With PET-MAD-S 1.6 (machine-learned potential), we obtain for Si5C3 [P-43m, No. 215] a unit cell volume (Z = 1) of 99.70 Å³.
With PET-OMAD-S+D3(BJ) (machine-learned potential), we obtain for HfZr3O8 (hafnium zirconium oxide) [Pmm2, No. 25] a volume of the conventional unit cell of 129.7 Å³ and a number of formula units Z of 1.